Simulation summary

| Compound | Symmetry | Theory | Result |
|---|---|---|---|
| InGaZnO4 | R3m | MACE-MPA-0 (machine-learned potential) | cell volume (hexagonal axes, 21 atoms) 256.4 Å³; volume per atom 12.21 Å³ |
| cubic Au1 Rh3 | Pm-3m, #221 | DFT (r2SCAN) | cell volume (Z = 1) 58.71 Å³ |
| hexagonal GeSb$_4$Te$_7$ | - | DFT-LDA | cell volume 360.0 Å³; number of atoms in the cell 12 |
| orthorhombic S1 Sc3 Se2 | Immm, #71 | DFT (PBEsol) | cell volume 225.7 Å³; number of formula units Z 2 |
| SnSi2C | R3m | HSE03 | cell volume (hexagonal axes, 12 atoms) 215.2 Å³ |
| rhombohedral S1 Sb2 Zn1 | R3m, #160 | r2SCAN+D3(BJ) | cell volume (hexagonal axes) 328.2 Å³; number of atoms in the cell 12; volume per atom 27.35 Å³ |
| hexagonal As4 Pd6 Sr1 | P-6m2, #187 | DFT (r2SCAN) | cell volume (11 atoms) 190.1 Å³ |
| orthorhombic B2 Mg1 Ni2 O6 | Pnnm, #58 | r2SCAN+U | cell volume 201.1 Å³; number of atoms in the cell 22; volume per atom 9.140 Å³ |
| gamma-MoC | P-6m2, #187 | BLYP | cell volume (2 atoms) 21.75 Å³; volume per atom 10.88 Å³ |
| cubic Al1 Ga3 N4 | Pm-3m, #221 | CHGNet 0.3.0+D3(BJ) (machine-learned potential) | cell volume 74.23 Å³; number of formula units Z 1; volume per atom 9.278 Å³ |
| tetragonal O6 Ta1 Ti1 V1 | P4$_2$nm, #102 | MACE-MPA-0 (machine-learned potential) | cell volume (Z = 2) 202.8 Å³ |
| monoclinic Al2 B2 N1 P3 | C2, #5 | MS1 | cell volume (Z = 2) 213.3 Å³; volume per atom 13.33 Å³ |
| orthorhombic Ni3 Sc2 Ti1 | Immm, #71 | DFT (r2SCAN) | cell volume (12 atoms) 182.6 Å³; volume per atom 15.22 Å³ |
| L12 TiNi$_3$ | Pm-3m, #221 | DFT-LDA | cell volume (4 atoms) 43.55 Å³; volume per atom 10.89 Å³ |
| rhombohedral As1 P1 Pb1 Zn1 | R3m, #160 | DFT (PBE) | cell volume (hexagonal axes, 12 atoms) 314.5 Å³ |
| orthorhombic Al6 Ni1 Pt2 Ru3 | Cmmm, #65 | DFT (PBEsol) | cell volume (Z = 2) 318.6 Å³; volume per atom 13.28 Å³ |
| rhombohedral Ga2 S2 Te1 | R-3m, #166 | DFT-LDA | cell volume (hexagonal axes) 307.9 Å³; number of atoms in the cell 15; volume per atom 20.53 Å³ |
| orthorhombic Ga1 Mg1 N1 O1 | Pca2$_1$, #29 | DFT (r2SCAN) | cell volume 187.5 Å³; number of atoms in the cell 16 |
| tetragonal Cu1 O6 Ru1 Sr2 | P4/mbm, #127 | DFT (r2SCAN) | cell volume (20 atoms) 236.0 Å³ |
| orthorhombic Ag3 Ge1 Zr2 | Pmm2, #25 | DFT (PBEsol) | cell volume 107.5 Å³; number of atoms in the cell 6; volume per atom 17.92 Å³ |
| V2Mn3CoSi2 | R3m | DFT (PBEsol) | cell volume (hexagonal axes) 260.6 Å³; number of formula units Z 3 |
| cubic Al1 Mn1 Ni1 Si1 | F-43m, #216 | PET-OMat-S (machine-learned potential) | cell volume (Z = 4) 181.5 Å³ |
| orthorhombic Bi1 Mo1 N3 | Ama2, #40 | WC | cell volume 312.8 Å³; number of formula units Z 4; volume per atom 15.64 Å³ |
| orthorhombic Au2 Pd1 | Immm, #71 | DFT (r2SCAN) | cell volume 99.54 Å³; number of atoms in the cell 6 |